Task: estimate the r2SCAN+rVV10 result for hexagonal CaGaSn (P6₃/mmc, #194).
Answer: cell volume 302.2 Å³, number of formula units Z 4 and volume per atom 25.18 Å³

Task: estimate the GGA-PBEsol result for orthorhombic SrYNaSe₃ (Cmcm, #63).
Answer: volume of the unit cell 619.4 Å³ and number of atoms in the cell 24